Task: estimate the r2SCAN meta-GGA result for AsSeI in P2₁/c, monoclinic.
Answer: unit cell volume 394.9 Å³ and number of atoms in the cell 12

Task: estimate the r2SCAN meta-GGA result for WGe₅C₆ in C222, orthorhombic.
Answer: volume of the conventional unit cell 297.0 Å³ and number of atoms in the cell 24

Q: What does PET-MAD-S 1.6 (machine-learned potential) give for Hf₂Nb₄CN₅ in P3m1, trigonal?
A: The volume of the unit cell is 134.8 Å³ and the number of formula units Z is 1.

Q: What does DFT (PBEsol) give for Fe₄CoSn₄ in I4/m, tetragonal?
A: The cell volume (18 atoms) is 306.8 Å³.

Task: estimate the r2SCAN meta-GGA result for Zr3Ta2CuSn3 in P63/mcm.
Answer: cell volume 355.0 Å³ and number of formula units Z 2

Task: estimate the r2SCAN meta-GGA result for Y7NiB13 in P-6.
Answer: volume of the conventional unit cell (Z = 1) 263.1 Å³ and volume per atom 12.53 Å³

Task: estimate the r2SCAN meta-GGA result for Co₃RuPd₂ in P4mm, tetragonal.
Answer: unit-cell volume 77.70 Å³ and number of atoms in the cell 6

Task: estimate the DFT (PBEsol) result for Ba4TeSI2 in P-1.
Answer: conventional cell volume 614.2 Å³, number of atoms in the cell 16 and volume per atom 38.39 Å³

Q: What does DFT (PBE) give for SnAl₂HfO₆ in P4/mmm, tetragonal?
A: The cell volume is 102.7 Å³ and the number of atoms in the cell is 10.

Task: estimate the DFT (PBEsol) result for RhPtRuAl₃ in P4mm, tetragonal.
Answer: cell volume 80.81 Å³, number of formula units Z 1 and volume per atom 13.47 Å³

Q: What does r2SCAN+rVV10 give for CaLaCuTeSe₂ in Cmcm, orthorhombic?
A: The cell volume is 655.7 Å³ and the number of atoms in the cell is 24.

Task: estimate the r2SCAN meta-GGA result for Ba₂InO₃F in P4/nmm, tetragonal.
Answer: unit cell volume (Z = 2) 243.0 Å³

Task: estimate the SevenNet-0 (machine-learned potential) result for In3BiO7 in Cmcm.
Answer: volume of the unit cell 590.2 Å³, number of formula units Z 4 and volume per atom 13.41 Å³

Q: What does r2SCAN+D4 give for Si3Br7 in P-1?
A: The unit-cell volume (20 atoms) is 618.8 Å³ and the volume per atom is 30.94 Å³.

Task: estimate the SevenNet-l3i5 (machine-learned potential) result for HfIr₃Co₃As₄ in Amm2, orthorhombic.
Answer: volume of the conventional unit cell 319.7 Å³ and number of atoms in the cell 22

Task: estimate the PET-OMat-S (machine-learned potential) result for CoRu in P4/nmm, tetragonal.
Answer: conventional cell volume (Z = 2) 49.55 Å³